| Formula | Symmetry | Method | Drude relaxation time at room temperature (r2SCAN, with any spin-orbit correction) [fs] | Phonon-limited resistivity at 77 K from the Ziman formula (r2SCAN, including any spin-orbit correction) [μΩ·cm] | Unscreened free-carrier plasma energy (r2SCAN meta-GGA, any SOC correction included) [eV] | d ln ρ_e-ph/dT at room temperature (r2SCAN, SOC-corrected where applicable) [% per K] | Resistivity anisotropy ρ_max/ρ_min | Lowest principal resistivity ρ_min at room temperature (phonon scattering only) [μΩ·cm] |
|---|---|---|---|---|---|---|---|---|
| Zr5Ge3 | P63/mcm | r2SCAN | 14.3 | 6.45 | 2.79 | 0.365 | 2.13 | 28.50 |